Calculated properties

Compound & Symmetry & Functional & Remark & Result & experiment \\
\hline
Na$_6$IrO$_6$ & R$\bar{3}$ & r2SCAN & - & AFM ordering temperature (T$_N$) 66 K; mean-field critical temperature 91 K; Weiss temperature θ$_W$ -98 K; magnon band width 16 meV; maximum magnon velocity v$_{max}$ 8.6 km/s; min. magnon speed 6.4 km/s & - \\
SrFeP & P4/nmm & r2SCAN & - & AFM ordering temperature (T$_N$) 451 K; mean-field critical temperature 751 K; Weiss temperature θ$_W$ -968 K; magnon band width 377 meV; maximum magnon velocity v$_{max}$ 120 km/s; min. magnon speed 28 km/s & - \\
NaMoP2O7 & P21/c & r²SCAN+U & Some of its fitted couplings may be false, so none of these values can be relied on & AFM ordering temperature (T$_N$) 2.4 K; mean-field critical temperature 4.1 K; Weiss temperature θ$_W$ -3.1 K; magnon band width 0.91 meV; maximum magnon velocity v$_{max}$ 0.29 km/s & - \\
Cs3OsCl7 & P4/mbm & r²SCAN+rVV10 & - & AFM ordering temperature (T$_N$) 11 K; mean-field critical temperature 19 K; Weiss temperature θ$_W$ -7.4 K; magnon band width 6.3 meV; maximum magnon velocity v$_{max}$ 3.6 km/s; min. magnon speed 1.7 km/s & - \\
β-nickel oxalate & - & r²SCAN+U & - & AFM ordering temperature (T$_N$) 50 K; mean-field critical temperature 69 K; Weiss temperature θ$_W$ -67 K; magnon band width 18 meV; maximum magnon velocity v$_{max}$ 11 km/s; min. magnon speed 5.4 km/s & - \\
FrRuF$_6$ & R$\bar{3}$m & r2SCAN & - & AFM ordering temperature (T$_N$) 2.8 K; mean-field critical temperature 3.8 K; Weiss temperature θ$_W$ -4.0 K; magnon band width 0.67 meV; maximum magnon velocity v$_{max}$ 0.34 km/s & - \\
Ti2MnAu & P4/mmm & r2SCAN & With all its spins parallel, the crystal lies 8.9 meV per spin above this order in r2SCAN, which is far less than in the model. So its spins don't follow the model, and none of these values can be relied on & AFM ordering temperature (T$_N$) 1210 K; mean-field critical temperature 1680 K; Weiss temperature θ$_W$ 1540 K & - \\
NiAl2GeO6 & R3 & r²SCAN+U & - & AFM ordering temperature (T$_N$) 3.0 K; mean-field critical temperature 4.1 K; Weiss temperature θ$_W$ 1.3 K; magnon band width 1.6 meV; maximum magnon velocity v$_{max}$ 0.24 km/s & - \\
Li₂RuF₆ & P4₂/mnm & r2SCAN & - & AFM ordering temperature (T$_N$) 1.2 K; mean-field critical temperature 3.3 K; Weiss temperature θ$_W$ -6.3 K; magnon band width 1.2 meV; maximum magnon velocity v$_{max}$ 0.56 km/s & - \\
SrLaMnWO$_6$ & I$\bar{4}$ & r2SCAN & - & AFM ordering temperature (T$_N$) 141 K; mean-field critical temperature 205 K; Weiss temperature θ$_W$ -64 K; maximum magnon velocity v$_{max}$ 8.4 km/s; min. magnon speed 3.9 km/s & SrLaMnWO6 (ordered perovskite): Curie-Weiss temperature -130 K (extrapolated from Curie-Weiss region above 400 C) \\
Gd$_2$GeBr$_2$ & P$\bar{3}$m1 & r²SCAN+rVV10 & - & AFM ordering temperature (T$_N$) 16 K; mean-field critical temperature 37 K; Weiss temperature θ$_W$ -73 K; magnon band width 3.8 meV; maximum magnon velocity v$_{max}$ 2.0 km/s & - \\